Computed values

| Crystal | Symmetry | System | Method | Remark | Result |
|---|---|---|---|---|---|
| Cu2HgSiTe3Se | Cm | - | r²SCAN with spin–orbit coupling | The undoped crystal's own electrons and holes change the coefficient by 10 μV/K or more up to 10¹⁸ per cm³ at 300 K, up to 10¹⁹ at 600 K and up to 10²⁰ at 900 K, and the second set's often at heavier doping and lower temperature too. Those values, of which some even have their sign reversed, hang on the gap, and on giving electrons and holes the same relaxation time. r2SCAN usually makes a gap too narrow. HSE06 gives these bands a gap of 0.59 eV | intrinsic carrier concentration n_i at T = 300 K 8e+17 cm⁻³; intrinsic carrier concentration n_i at T = 600 K 5.3e+18 cm⁻³; intrinsic carrier concentration n_i at T = 900 K 1.5e+19 cm⁻³ |
| HfPt5 | Cmmm | - | r2SCAN | without LO-TO splitting | top zone-centre optical mode 172 cm^-1 |
| La2Rh3 | Cmce | - | r2SCAN | - | small-sphere absorption in water over the 400–700 nm range 11 μm²/μm³; small-sphere absorption in water over the 700–1350 nm range 3.8 μm²/μm³ |
| calcium orthoarsenate | C2/m | - | r2SCAN | - | splitting of the top two valence bands 0.03 eV |
| CoNi3Cu2 | P-3m1 | - | HSEsol | - | total magnetic moment per atom 0.71 Bohr magnetons per atom |
| distrontium diborate | P-1 | - | r2SCAN | - | B_0 72 GPa |
| wurtzite magnesium selenide | P6_3mc | Se_i migration, path: the easiest | r²SCAN+rVV10 on a learned potential's paths | - | diffusion barrier 0.48 eV |
| alpha-nitrate of potash | Pnma | - | RPBE | - | theoretical E_gap 3.09 eV |
| Ga4TiO8 | C2/m | Li interstitial defect | r²SCAN, against HSE06's band edges | - | donor ionisation energy (E_C − E_D) 0.71 eV; ionization energy of the deepest defect level, measured from the nearer band edge 0.71 eV |
| BaSe2S | P-421m | - | r²SCAN and r²SCAN+rVV10 | signs depend on the cell's orientation | linear electro-optic coefficient r41 0.90 pm/V; linear electro-optic coefficient r63 0.36 pm/V |
| Mg2HgTe3(010) surface | Cc | - | r²SCAN+rVV10 | - | γ_surf 0.36 J/m² |
| Ti2VO6 | P42/mnm | - | PBEsol+DMFT at 600 K | - | DMFT magnetic-ion character of the band-edge states (lesser of the two edge values, 0 if there is no gap or a broad band defines it) 72 % |
| Ti2PdP2 | P63/mmc | - | r2SCAN | - | interband imaginary permittivity ε″ at 3 eV 12; interband imaginary permittivity ε″ at 5 eV 8.4 |
| Tl3AsS3 | R3m | under biaxial strain of +1.6% in the (0001) plane | SevenNet-0 (machine-learned potential) | doubtful: it relaxed to a cell whose proportions differ from the given one's by over 8% | strain energy 0.316 meV atom⁻¹; average in-plane normal stress (+ tensile, − compressive) 0.119 GPa |
| Mg3Pd2CuGa3 | P-62m | - | r2SCAN | - | average DOS within approximately ±0.2 eV of the Fermi level 0.338 states/eV per atom |
| Ca2AgIn | - | (100) film, ~10 Å thick ({110} of the parent cubic lattice), outermost Ca replaced by Ba | PBEsol | - | mean nearest-neighbour distance 3.115 Å; thickness excluding van der Waals radii 9.284 Å; distance from a substituted site to the nearest host atom in the film 3.366 Å |